DFT results

r2SCAN meta-GGA run on HfPdAs (P-62m) finished: ħω_p = 2.7 eV, rms Fermi velocity = 0.31 ×10⁶ m/s, Fermi-level density of states g(EF) summed over spin = 0.49 per eV per atom, Eliashberg coupling constant λ = 0.83, electron–phonon transport coupling constant λtr = 0.82, phonon energy ħω where cumulative λtr(ω) reaches λtr/2 = 9.2 meV
r2SCAN meta-GGA run on BaPdSi3 (I4mm) finished: ħω_p = 5.0 eV, rms Fermi velocity = 0.74 ×10⁶ m/s, Fermi-level density of states g(EF) summed over spin = 0.35 per eV per atom, Eliashberg coupling constant λ = 0.59, electron–phonon transport coupling constant λtr = 0.58, phonon energy ħω where cumulative λtr(ω) reaches λtr/2 = 20 meV